First-principles data

DFT-r2SCAN predicts that Pt6AuGa in P4/mmm has a mean imaginary part of the interband dielectric function from 800 to 2500 nm of 46. DFT-r2SCAN gives CuNi3Ca2Si2 (10-10) in P3m1, trigonal (top layer CaNiCu, then 2 Si) a work function of 3.29 eV. r²SCAN with HSE06 band edges predicts that a potassium substitutional on barium in BaZn2As2O8 in P21/c, monoclinic (defect formation energy minimized over growth conditions) has a formation energy (charge +1, Fermi level at VBM) of 1.57 eV, a formation energy (charge 0, Fermi level at VBM) of 1.61 eV and a formation energy (charge -1, Fermi level at VBM) of 3.10 eV. DFT-r2SCAN predicts that Cr2SrAs2 (001) in I4/mmm, tetragonal (top layer a half layer of Sr, then As) has an outward displacement of the outermost Sr atoms relative to the slab centre of -0.50 angstrom. r²SCAN+rVV10 with HSE06 band edges gives interstitial hydrogen in Bi2AsS2 in C2/m, monoclinic (defect formation energy minimized over growth conditions) a formation energy (charge +1, Fermi level at VBM) of 0.82 eV, a formation energy (charge 0, Fermi level at VBM) of 1.49 eV and a formation energy (charge -1, Fermi level at VBM) of 2.53 eV. r²SCAN+rVV10 predicts that the K(110)–polar orthorhombic hafnia-type ZrO2(110) interface has an equilibrium interface separation deq of 2.07 angstrom. DFT-r2SCAN gives Al2OsFeTa2 in Cmcm, orthorhombic a net magnetic moment μ of 0.38 μB/atom. r²SCAN+SOC predicts that Nb3SeI3Br4 in P3m1, trigonal has a SOC-induced valence-band spin splitting of 15 meV, a valence-band spin-splitting strength αv of 0.10 eV Å and a spin splitting of the conduction band of 3 meV. r²SCAN+U predicts that PuInCl5 in P1, triclinic has a net magnetic moment μ of 0.00 μB/atom. r²SCAN+rVV10 predicts that C8H7ClO2 in P21/c, monoclinic has an energy separation between the two highest valence bands of 0.00 eV. r²SCAN shifted to the HSE06 gap predicts that InZnNaF4 in P21/m, monoclinic has a static refractive index n(0) of 1.68, an ε_inf of 2.83, an optical constant n at 589 nm of 1.72, a birefringence Δn at long wavelengths of 0.047, an optical anisotropy Δn (589 nm) of 0.048 and an Abbe number Vd of 22. DFT-r2SCAN predicts that In5Rh6Zr in Cmmm, orthorhombic has an average Zr Bader charge of 1.72 e, an average Rh Bader charge of -0.80 e and an average In Bader charge of 0.61 e.